| Formula | Symmetry | Case | Functional | Remark | Result |
|---|---|---|---|---|---|
| CoPt2Ni | P2/m, no. 10 | +1.2% biaxial strain in the (001) plane | LAK | - | electronic DOS in a window of about ±0.2 eV centered on the Fermi energy 0.402 states/eV per atom; mean Fermi speed 6.066 10⁵ m/s; spin polarisation of the electronic states near the Fermi level -24.41 %; maximum atom-resolved spin moment 2.159 Bohr magnetons |
| La2InSi | P4/mmm | on the lattice of La2InGa | PBEsol+D3(BJ) | - | electronic DOS in a window of about ±0.2 eV centered on the Fermi energy 1.011 states/eV per atom |
| HfWCSi | R3m, no. 160 | at 10 GPa | DFT (PBEsol) | doubtful: the average over energy may be far from the value at the Fermi level itself, and can even change the other way | electronic DOS in a window of about ±0.2 eV centered on the Fermi energy 0.419 states/eV per atom |
| Mo5Ru3Ni2 | Cm, no. 8 | - | DFT (LDA) | - | electronic DOS in a window of about ±0.2 eV centered on the Fermi energy 0.962 states/eV per atom |
| L12 TiPt3 | Pm-3m | - | TPSS | doubtful | electronic DOS in a window of about ±0.2 eV centered on the Fermi energy 0.475 states/eV per atom |
| YPd2AlGa2 | P-3m1, no. 164 | - | r²SCAN+SOC | - | electronic DOS in a window of about ±0.2 eV centered on the Fermi energy 0.456 states/eV per atom |
| SrMgZn2Ga2 | P-3m1, no. 164 | on the lattice of SrMgAg2Ga2 | DFT (LDA) | - | electronic DOS in a window of about ±0.2 eV centered on the Fermi energy 0.433 states/eV per atom |
| BaY3 | P4/mmm, no. 123 | - | LAK | - | electronic DOS in a window of about ±0.2 eV centered on the Fermi energy 1.854 states/eV per atom; mean Fermi speed 2.216 10⁵ m/s |
| Zr5Pt3 | P-4m2, no. 115 | - | r²SCAN-L | - | electronic DOS in a window of about ±0.2 eV centered on the Fermi energy 0.766 states/eV per atom |
| Sc2S | P63mc, no. 186 | - | LAK | - | electronic DOS in a window of about ±0.2 eV centered on the Fermi energy 0.914 states/eV per atom |
| Ba2PtCu | R3m, no. 160 | -0.75% biaxial strain in the (0001) plane | MS1 | - | electronic DOS in a window of about ±0.2 eV centered on the Fermi energy 0.863 states/eV per atom; mean Fermi speed 3.255 10⁵ m/s |
| AgCu2Al2(100) slab | P4/mbm, no. 127 | 7.1 Å film | DFT (LDA) | - | electronic DOS in a window of about ±0.2 eV centered on the Fermi energy 0.254 states/eV per atom |
| HfRu2Cu | P4/mmm, no. 123 | - | mBEEF | - | electronic DOS in a window of about ±0.2 eV centered on the Fermi energy 0.937 states/eV per atom; mean Fermi speed 4.002 10⁵ m/s |
| Mo5NbRh2 | P-4m2 | on the lattice of Ta5NbRh2 | hybrid DFT (HSE06) | - | electronic DOS in a window of about ±0.2 eV centered on the Fermi energy 0.991 states/eV per atom |
| MnFe4 | C2/m, no. 12 | +2.4% biaxial strain in the (001) plane | DFT (r2SCAN) | - | electronic DOS in a window of about ±0.2 eV centered on the Fermi energy 0.824 states/eV per atom; spin polarisation of the electronic states near the Fermi level -37.13 %; maximum atom-resolved spin moment 3.226 Bohr magnetons |
| Sr2Ag3GaSn4 | P-4m2, no. 115 | - | DFT (PBEsol) | doubtful | electronic DOS in a window of about ±0.2 eV centered on the Fermi energy 0.393 states/eV per atom |
| OsAl2B2 | P4/mbm, no. 127 | - | DFT (PBEsol) | - | electronic DOS in a window of about ±0.2 eV centered on the Fermi energy 0.249 states/eV per atom; G_VRH 130.5 GPa; Young's modulus E in the Hill approximation 330.6 GPa; c11 551.0 GPa; c12 120.2 GPa; c13 99.52 GPa |
| Ti2NbSb | Ama2 | - | WC | - | electronic DOS in a window of about ±0.2 eV centered on the Fermi energy 1.443 states/eV per atom |
| Sc2HfPt3 | Immm | - | AM05 | - | electronic DOS in a window of about ±0.2 eV centered on the Fermi energy 0.530 states/eV per atom |
| L12 Ni3Ge | - | -1.5% biaxial strain in the (111) plane | DFT (r2SCAN) | doubtful: the average over energy may be far from the value at the Fermi level itself, and can even change the other way | electronic DOS in a window of about ±0.2 eV centered on the Fermi energy 0.567 states/eV per atom |
| Mn2IrAl(110) slab | F-43m, no. 216 | 4.1 Å film | DFT (r2SCAN) | - | electronic DOS in a window of about ±0.2 eV centered on the Fermi energy 0.544 states/eV per atom; spin polarisation of the electronic states near the Fermi level -10.25 %; maximum atom-resolved spin moment 4.204 Bohr magnetons |
| K2TiRuC6 | Fm-3m, no. 225 | on the lattice of K2TiRuO6 | DFT (PBEsol) | - | electronic DOS in a window of about ±0.2 eV centered on the Fermi energy 0.433 states/eV per atom |
| Zr2AlN | R-3m | (11-20) surface, 9.6 Å film | hybrid DFT (HSE06) | - | electronic DOS in a window of about ±0.2 eV centered on the Fermi energy 0.356 states/eV per atom |
| Ba5Mg(110) slab | P4/mmm, no. 123 | 12.3 Å film | hybrid DFT (HSE06) | - | electronic DOS in a window of about ±0.2 eV centered on the Fermi energy 1.193 states/eV per atom |